Simulation summary

At the r²SCAN+rVV10 level, triclinic La(OH)3·5H2O (space group P1, triclinic) shows a density of 2.47 g/cm³, an energy above competing phases of 49 meV/atom and a cohesive energy of 3.96 eV/atom.

At the PBE level, tetragonal CuMo (space group P4/mmm, tetragonal) shows a formation energy of 0.24 eV per atom.

According to PBEsol, harmonic, CaPrCo2O6 (space group R32) has a lowest optical phonon at Γ (negative if imaginary) by PBEsol of 57 cm⁻¹, a highest phonon at Γ without the LO shift by PBEsol of 622 cm⁻¹, a lowest phonon among the waves that double the cell (negative if imaginary) by PBEsol of 50 cm⁻¹, a most imaginary phonon (negative, or 0 if there is none) by PBEsol of 0 cm⁻¹, a top of the phonon spectrum by PBEsol of 622 cm⁻¹ and a mean phonon frequency by PBEsol of 303 cm⁻¹.

According to r²SCAN, CoBC4N4 (space group P42/mmc) has a formation energy of 0.15 eV per atom.

At the PBEsol level, phi-In2Ag (space group I4/mcm, tetragonal) (at 4 GPa) shows a resistivity times mean free path, ρλ (along c) of 9.259 10⁻¹⁶ Ω m².

At the r²SCAN+U level, Tl2MnO3 (space group P1) shows a density of 7.62 g/cm³.

At the r²SCAN level, monoclinic SnCdNi2La4 (space group P2_1/m, monoclinic) shows a density of 6.67 g/cm³, an energy above competing phases of 22 meV/atom, a cohesive energy of 4.15 eV/atom and a states at Fermi level of 0.76 per eV per atom.

According to PBE+D3(BJ), a two-dimensional structure of monoclinic ordered BiSbS1.5Te1.5 (space group Cm, monoclinic) (1 layer) has a cleavage energy of 0.39 J/m².